Simulation summary

orthorhombic AlAuHo (Pnma); DFT-r2SCAN; superconducting energy gap in the absence of 4f moments: 0.13 meV; London penetration depth λ_L without 4f magnetic moments: 67 nm; coherence length ξ neglecting 4f moments: 480 nm; electronic specific heat coefficient γ including electron-phonon enhancement: 5.6 mJ/(K² mol of formula units); DOS at E_F summed over both spin channels: 0.53 per eV per atom; ω_p: 3.6 eV